Task: estimate the r²SCAN result for MgTi$_{4}$Rh$_{5}$ [P4/mmm, tetragonal].
Answer: convex hull distance ΔE$_{hull}$ 21 meV per atom, crystal binding energy relative to isolated atoms 5.57 eV per atom, electronic DOS g(E$_{F}$) 0.86 per eV per atom, γ$_{band}$ 20.2 mJ/(mol K²) and mass per unit volume 8.20 g cm⁻³

Q: What does r²SCAN give for KZrS$_{2}$ [R$\bar{3}$m, rhombohedral]?
A: The convex hull distance ΔE$_{hull}$ is 2 meV per atom, the crystal binding energy relative to isolated atoms is 4.87 eV per atom, the electronic DOS g(E$_{F}$) is 0.41 per eV per atom, the γ$_{band}$ is 3.84 mJ/(mol K²) and the mass per unit volume is 3.59 g cm⁻³.